DFT results

r2SCAN meta-GGA run on LaPtSi2 (Cmcm) finished: magnetic moment per atom = 0.00 μ_B/atom
r2SCAN meta-GGA run on In1 Rh1 Ru1 Ti1 (R-3m) finished: ω_log (r2SCAN) = 16.8 meV, λ⟨ω²⟩ = 23 meV²
HSE06@PBE run on antifluorite dilithium sulfide (Fm-3m), pressurized to 15 GPa finished: computed bandgap energy = 4.10 eV
r²SCAN+rVV10 run on Al2 O6 Te1 (P-31m) finished: ρ = 5.56 g/cc, ΔE vs. competing phases = 85 meV/atom, atomisation energy per atom = 5.38 eV per atom